Calculated properties

Sr2Cu2TeSeF2 [P4mm] by r²SCAN => highest polar LO phonon frequency 367 1/cm
AsBO3Sr3 [No. 194] by r²SCAN => highest polar LO phonon frequency 1291 1/cm
NaP2S6Y [No. 2] by r²SCAN => highest polar LO phonon frequency 638 1/cm
Cs2Al2Sb2O7 [P-3m1] by r²SCAN => highest polar LO phonon frequency 1036 1/cm
AgAuP3 [No. 12] by r²SCAN => highest polar LO phonon frequency 462 1/cm
skutterudite iridium triphosphide [No. 204] by r²SCAN => highest polar LO phonon frequency 496 1/cm
As2CaF2Fe2Sr [No. 99] by r²SCAN and PBEsol+U => highest polar LO phonon frequency 398 1/cm
CaTa2O6 [C2/m] by r²SCAN => highest polar LO phonon frequency 890 1/cm
Al2S2Te [No. 109] by r²SCAN and r²SCAN+rVV10 => highest polar LO phonon frequency 503 1/cm
zirconium diselenide (ZrSe2) [No. 166] by r²SCAN and r²SCAN+rVV10 => highest polar LO phonon frequency 263 1/cm
gadolinium oxyselenide (Gd2O2Se) [No. 164] by r²SCAN and HSE06 => highest polar LO phonon frequency 551 1/cm
B2O16PtS4 [No. 2] by r²SCAN and r²SCAN+rVV10 => highest polar LO phonon frequency 1426 1/cm